Simulation summary

compound	symmetry	theory	result
Sn2TeS2	Ama2	r2SCAN+rVV10	conventional cell volume (20 atoms) 560.4 Å³; volume per atom 28.02 Å³
β-TiBr3	P63/mcm	LDA	conventional cell volume 194.9 Å³; number of atoms in the cell 8; volume per atom 24.37 Å³
PtGeSe	Pca21	r2SCAN+rVV10	conventional cell volume 220.4 Å³; number of atoms in the cell 12
Zn2CaCl6	C2/m	r2SCAN+rVV10	conventional cell volume 469.3 Å³; number of formula units Z 2
Sn2CdPbS4	P2/m	LAK	conventional cell volume (Z = 1) 205.4 Å³
Bi3La5	P63/mcm	PET-OMAD-S (machine-learned potential)	conventional cell volume 531.0 Å³; number of formula units Z 2
CdTi2Si	I4/mmm	PET-OMAD-S (machine-learned potential)	conventional cell volume (32 atoms) 508.0 Å³; volume per atom 15.88 Å³
TiAlLaBaO6	P4/nmm	r2SCAN	conventional cell volume (Z = 2) 236.2 Å³; volume per atom 11.81 Å³
Li5InO4	P2/m	PBEsol	conventional cell volume 91.36 Å³; number of atoms in the cell 10
Sc8Co2Ru	C2/m	r2SCAN+rVV10	conventional cell volume (22 atoms) 422.6 Å³
AgYAs2	I4/mmm	r2SCAN	conventional cell volume 329.0 Å³; number of formula units Z 4
rock-salt AlAs	-	PET-OMat-S (machine-learned potential)	conventional cell volume (Z = 4) 149.6 Å³